Computed values

crystal & space group & method & result \\
\hline
hexagonal InSnSb & P6_3mc & LDA & unit cell volume 168.7 Å³; number of formula units Z 2 \\
NiAgCu2 & I4/mmm & PET-OMat-S (machine-learned potential) & unit cell volume (8 atoms) 103.7 Å³ \\
monoclinic HgN4H8Cl2 & C2/m & PET-OMat-S+D3(BJ) (machine-learned potential) & conventional cell volume 314.6 Å³; number of atoms in the cell 30 \\
monoclinic TeIBr & P2_1/m & r2SCAN & unit cell volume 217.4 Å³; number of formula units Z 2 \\